MgAs2 [I4122], Sn on As's site | r²SCAN with HSE06 band edges | unpaired-electron count n<sub>unp</sub> at a net charge of +3 0.00 | unpaired-electron count n<sub>unp</sub> at a net charge of +1 0.00 | unpaired-electron count n<sub>unp</sub> at a net charge of 0 1 | unpaired-electron count n<sub>unp</sub> at a net charge of -1 0.00
parawollastonite (CaSiO3) [P21/c], at 600 K | r2SCAN meta-GGA | 50% quantile of the κ<sub>L</sub>-weighted phonon frequency distribution 68 1/cm | 90% quantile of the κ<sub>L</sub>-weighted phonon frequency distribution 300 1/cm
Ba<sub>2</sub>MgGa<sub>2</sub>P<sub>4</sub> [C2/m], substitutional C impurity at the P site (C<sub>P</sub>), on the 4i (0.21, 0, 0.18) site | DD-RSH-CAM | (-1/+1) level relative to the valence band maximum 0.58 eV | (-1/+1) level's depth below the conduction band minimum 0.39 eV
CaPdP [I4<sub>1</sub>md] | r2SCAN meta-GGA | Bader volume averaged over Ca sites 13.3 Å3 | Bader volume averaged over Pd sites 22.6 Å3 | Bader volume averaged over P sites 23.1 Å3